Formula  Symmetry  Functional  Result
Rh3PdGe2  Pmc21  DFT (r2SCAN)  closest Rh–Ge contact distance 2.43 angstrom; closest Pd–Ge contact distance 2.57 angstrom
Ba2TaWO6  Fm-3m  r2SCAN+U  energy separation to the next valence band of the same spin 0.46 eV